We ran r2SCAN+rVV10 with independent particles and HSE06's gap, where absorption reaches 1 per μm on Cd2(BF4)As (P212121) (remark: by direct transitions alone, 0.18 eV above the indirect gap) and found that its absorption onset (α = 1 μm⁻¹) is 2.92 eV.
When Hg7Sb2OF14 (P1) is calculated with r2SCAN with independent particles and HSE06's gap, where absorption reaches 1 per μm (remark: by direct transitions alone, 0.02 eV above the indirect gap), the absorption onset (α = 1 μm⁻¹) is 2.88 eV.
When CaGa2P2 (P63/mmc) is calculated with r2SCAN with independent particles and HSE06's gap, where absorption reaches 1 per μm (remark: by direct transitions alone, 1.06 eV above the indirect gap), the absorption onset (α = 1 μm⁻¹) is 1.82 eV.